Simulation summary

- strained hexagonal BN (ε = (−1, −1)%) with C impurities at (0,-1), (0,0) and (1,0) on the boron sublattice and at (-1,-2), (0,-1) and (0,-2) on the nitrogen sublattice: HSE06 Huang–Rhys parameter S 2.14, Stark dipole Δμ 12.2 D, triplet excitation energy 1.43 eV